Simulation summary

* CdTe: PET-OMAD-S (machine-learned potential) cell volume 274.1 Å³, number of atoms in the cell 8
* Sn5Ge5Si2 (Cm, No. 8): PET-OMat-S (machine-learned potential) cell volume 674.0 Å³, number of atoms in the cell 24
* In4P3As (I-42m, No. 121): LDA cell volume 403.2 Å³, number of formula units Z 2
* Mg3TeO6 (R-3, No. 148): r2SCAN cell volume (hexagonal axes, 60 atoms) 661.2 Å³
* InS (Pnnm): PBEsol cell volume (8 atoms) 184.7 Å³
* B2 WMo (Pm-3m): PBE cell volume 31.95 Å³, number of formula units Z 1, volume per atom 15.98 Å³
* Mo2Hf2CN3 (R-3m, No. 166): r2SCAN cell volume (hexagonal axes, 24 atoms) 264.3 Å³
* Co4Ru5Nb3 (Pmmm, No. 47): MACE-MPA-0 (machine-learned potential) cell volume 164.8 Å³, number of atoms in the cell 12
* KTaO3 (C2/m): r2SCAN cell volume 630.8 Å³, number of formula units Z 8, volume per atom 15.77 Å³
* Au5Li3S4 (R-3m, No. 166): HSEsol cell volume (hexagonal axes) 1392 Å³, number of atoms in the cell 72
* Au3PO6 (Cmmm, No. 65): PBEsol cell volume (Z = 2) 254.1 Å³
* GaSn2 (C2/m): r2SCAN+D3(BJ)-ATM cell volume 144.4 Å³, number of atoms in the cell 6
* CoSc2P (Amm2, No. 38): r2SCAN cell volume (8 atoms) 133.8 Å³
* Pb2Mg2PAs3 (C2, No. 5): PET-OMAD-S (machine-learned potential) cell volume (16 atoms) 452.0 Å³
* Ru3BiO9 (R-3, No. 148): r2SCAN+rVV10 cell volume (hexagonal axes) 986.7 Å³, number of atoms in the cell 78
* Ti27S52 (C2): r2SCAN+rVV10 cell volume 3130 Å³, number of formula units Z 2, volume per atom 19.81 Å³
* Cu3LaO4 (Pm-3n, No. 223): HSE06 cell volume (Z = 2) 190.1 Å³
* GaMg2Li (Fm-3m, No. 225): PBE cell volume (Z = 4) 297.8 Å³
* Ba2CoIn (R3m): PET-OMat-S (machine-learned potential) cell volume (hexagonal axes) 494.5 Å³, number of formula units Z 3
* Ba2Mn3As2O2 (I4/mmm): MACE-MPA-0 (machine-learned potential) (remark: not the ground state; doubtful: it relaxed to a cell whose proportions differ from the given one's by over 8%) cell volume 377.9 Å³, number of formula units Z 2, volume per atom 20.99 Å³
* Zn3Cd2Mg3O8 (Cm, No. 8): SevenNet-0 (machine-learned potential) cell volume 429.7 Å³, number of formula units Z 2
* SnZnPSb (I212121, No. 24): SevenNet-l3i5 (machine-learned potential) cell volume 443.7 Å³, number of formula units Z 4
* CuSrSb (P63/mmc, No. 194): r2SCAN cell volume (6 atoms) 156.6 Å³
* Hf2YN3 (I4/mmm, No. 139): PET-OMAD-S (machine-learned potential) cell volume 146.1 Å³, number of formula units Z 2, volume per atom 12.17 Å³
* TlCdSm (P63/mmc, No. 194): r2SCAN cell volume (6 atoms) 156.2 Å³, volume per atom 26.03 Å³
* RhAsTe (P213): r2SCAN+rVV10 cell volume (Z = 4) 236.2 Å³, volume per atom 19.68 Å³
* Sc2S3 (R-3c, No. 167): r2SCAN cell volume (hexagonal axes, Z = 6) 635.4 Å³
* Al3PAs2 (P3m1, No. 156): PET-OMat-S (machine-learned potential) cell volume 135.7 Å³, number of formula units Z 1
* alpha-HgI2 (P42/nmc): vdW-DF3-opt2 cell volume (Z = 2) 240.4 Å³
* Ti4ZnAlN2 (P-6m2): rVV10 cell volume (Z = 1) 106.7 Å³
* GaAlAu2O4 (R-3m, No. 166): r2SCAN+D3(BJ)-ATM cell volume (hexagonal axes) 276.0 Å³, number of formula units Z 3
* AlMoWCu (F-43m, No. 216): LDA cell volume 224.8 Å³, number of formula units Z 4